DFT results

NbTa [Pm-3m]
functional: DFT (LDA)
B0: 204 GPa